Within r²SCAN+rVV10, AgCs2Rb3Sb2 in R3m, rhombohedral is found to have a vdW-corrected r2SCAN ω_min over optical modes at Γ and cell-doubling modes of 11 cm-1.